formula, symmetry, theory, remark, result
MgScRhZn, F-43m, r²SCAN, -, unit cell volume 264.6 Å³; number of formula units Z 4
Y3ZnN, P4/mmm, WC, -, unit cell volume (5 atoms) 101.1 Å³
ordered MoSe₀.₅Te₁.₅, Pm, HSE06+D3(BJ), -, unit cell volume 134.4 Å³; number of atoms in the cell 6
CaCu2Si, R-3m, BEEF-vdW, -, unit cell volume (hexagonal axes) 220.8 Å³; number of formula units Z 3; volume per atom 18.40 Å³
Zr₂MnB₂, P4/mbm, r²SCAN, -, unit cell volume (10 atoms) 134.2 Å³
Li2AgSn, F-43m, PET-OMAD-S (machine-learned potential), -, unit cell volume 272.0 Å³; number of formula units Z 4
LiGeP, P3m1, GGA-PBEsol, -, unit cell volume (3 atoms) 55.76 Å³
La₃LuN₂Se₂F₂, Cm, r²SCAN+SOC, -, unit cell volume 426.0 Å³; number of atoms in the cell 20
MgZn₂Se₂Te, Cmc2₁, MACE-MPA-0 (machine-learned potential), -, unit cell volume 646.3 Å³; number of formula units Z 4
Ni₄RuAlTe₂, I4/mmm, r²SCAN, -, unit cell volume 278.9 Å³; number of atoms in the cell 16
La3NTeSe, P21/m, r²SCAN+rVV10, -, unit cell volume 364.6 Å³; number of formula units Z 2; volume per atom 30.38 Å³
Fe5Rh3, Im-3m, r²SCAN, -, unit cell volume (16 atoms) 208.8 Å³
Th₂PON, P3m1, HSE, -, unit cell volume (Z = 1) 95.55 Å³
SrYFe2O5, P4/mmm, HSE12s, -, unit cell volume (9 atoms) 110.2 Å³
PdBrF, P3m1, r²SCAN, -, unit cell volume (9 atoms) 188.5 Å³
Zr₆AuGa, Pm-3, r²SCAN, -, unit cell volume (Z = 1) 165.8 Å³
Ba₃ZnN₂O, P4/mmm, vdW-DF3-opt1, -, unit cell volume (Z = 1) 151.7 Å³
Al₂C, P6₃/mmc, r²SCAN, -, unit cell volume (6 atoms) 78.74 Å³
Tb₅Zr₃Ni₁₆As₁₂, P-62m, r²SCAN, -, unit cell volume (36 atoms) 545.4 Å³
CrCu₅, Cmmm, HSEsol, not the ground state, unit cell volume (Z = 2) 147.0 Å³
Ba₄GeSb₄, P-43n, r²SCAN+rVV10, -, unit cell volume 2842 Å³; number of atoms in the cell 72
IrPt₅, C2/m, HSE, -, unit cell volume 179.5 Å³; number of formula units Z 2; volume per atom 14.96 Å³
Eu₂SnS₄, Ama2, GGA-PBE, -, unit cell volume (Z = 4) 738.4 Å³; volume per atom 26.37 Å³
CuCdS₂, C2/m, PET-OMAD-S (machine-learned potential), -, unit cell volume (8 atoms) 148.7 Å³
K₂ClBr, P4/mmm, GGA-PBEsol, -, unit cell volume 131.9 Å³; number of formula units Z 1; volume per atom 32.98 Å³
C₁₆H₁₂Te₂, P2₁/c, HSE06+D3, -, unit cell volume 1479 Å³; number of atoms in the cell 120
CdInAlTe₄, I-4, r²SCAN, -, unit cell volume (14 atoms) 482.7 Å³
TiNb₅Co₆, Immm, r²SCAN, -, unit cell volume (Z = 2) 328.3 Å³
Na₂SiN₂, Ibam, r²SCAN, -, unit cell volume (20 atoms) 247.0 Å³
MgFeF6, P-1, r²SCAN+U, -, unit cell volume (Z = 1) 95.92 Å³
PdSc₂RuTe₂, P-4m2, optB86b-vdW, -, unit cell volume 125.6 Å³; number of formula units Z 1
GeBi₄Te₇, P-3m1, GFN1-xTB (tight binding), -, unit cell volume (12 atoms) 346.5 Å³; volume per atom 28.88 Å³